formula; symmetry; theory; result
C4H4O2; P21, no. 4; rVV10; "unit cell volume 197.0 Å³; number of atoms in the cell 20"
Mn2(CO3)(SeO3); R3; r2SCAN+U; "cell volume V (hexagonal axes) 346.2 Å³; number of formula units Z 3"
Ba2Si5Se12; P1, no. 1; r2SCAN+rVV10; "unit cell volume 501.2 Å³; number of atoms in the cell 19; volume per atom 26.38 Å³"
Cr4CuZnSe8; F-43m, no. 216; PET-OMat-S (machine-learned potential); unit cell volume (56 atoms) 1157 Å³
ordered ZrHfSi0.25Ge0.75; I4mm, no. 107; DFT (LDA); cell volume V (24 atoms) 451.4 Å³
CoRh4V4; I4/mmm, no. 139; DFT-PBEsol; "conventional cell volume 232.2 Å³; number of formula units Z 2"
CuTiSiP; P4/nmm, no. 129; DFT-r2SCAN; "conventional cell volume 109.0 Å³; number of formula units Z 2"
Nb3Pt3Ge2Si; P-62m; PET-OMat-S (machine-learned potential); "unit cell volume 144.5 Å³; number of formula units Z 1; volume per atom 16.06 Å³"
ordered Mg0.5Cd0.5S; P3m1, no. 156; DFT-PBEsol; "unit cell volume 94.66 Å³; number of atoms in the cell 4"
Zr3PdZn2; P4mm; DFT-r2SCAN; unit-cell volume (6 atoms) 111.7 Å³
GaPdMg; P-6m2, no. 187; WC; "cell volume V 48.70 Å³; number of formula units Z 1"
CoCsF3; P63/mmc, no. 194; SevenNet-0 (machine-learned potential); "unit cell volume 195.0 Å³; number of formula units Z 2"